compound, space group, system, functional, remark, result
Ba2Mg3In4Ga, No. 115, -, r²SCAN, -, number of electrons in occupied 5p states per Ba atom 6.0; occupied Ba 5p band center relative to the Fermi level -13.81 eV; number of electrons in occupied 5s states per In atom 1.4; occupied In 5s band center relative to the Fermi level -5.32 eV; number of electrons in occupied 5p states per In atom 2.9; occupied In 5p band center relative to the Fermi level -1.82 eV
"Si(100) with a Zr5Si3 overlayer, with In segregation", -, -, r2SCAN with HSE06 band edges, this method failed its lab check, n-type Schottky barrier 0.32 eV; p-type Schottky barrier 0.80 eV
CsAlTiO4, No. 216, -, r²SCAN, -, bulk modulus 97 GPa
Fe2Ru9Cu, P4/mmm, +1.5% biaxial strain in the (001) plane, v2-sregTM, -, DOS within ~0.4 eV of E_F 1.111 states/eV per atom; spin polarisation near the Fermi level -0.73 %; largest on-site spin moment 1.833 μB
Al2WO6, P-31m, -, PBEsol, -, electron effective mass 1.51 m_0
Sr3SnN, No. 221, -, r2SCAN+rVV10, -, centroid of the Sr-projected phonon DOS 106 1/cm; centroid of the Sn-projected phonon DOS 74 1/cm; centroid of the N-projected phonon DOS 296 1/cm
Ca3ZnCoO6, No. 15, -, r2SCAN+U shifted to the HSE06 gap, -, "energy at which direct absorption first reaches 1 per micrometre 2.94 eV; theoretical offset of the absorption onset above the band gap 0.14 eV; energy at which direct absorption first reaches 10 per micrometre 3.24 eV; linear absorption coefficient (direct transitions, 589 nm) 0.00 per μm; ideal solar cell efficiency for a 0.5 μm thick absorber with direct absorption only 5.1 %"
KAg2PuCl6, No. 148, -, r2SCAN+U, -, Pu spin moment magnitude (with SOC) 4.56 μB; total spin mag. moment incl. SO coupling 4.85 μB per formula unit